Within DFT (r2SCAN), monoclinic Ca4RhIn (P2_1/m, No. 11) (treated as non-magnetic) is found to have a crystal density of 3.56 g/cm^3, an energy of cohesion of 3.05 eV/atom and an electronic density of states at the Fermi level N(EF) of 0.584 per eV per atom.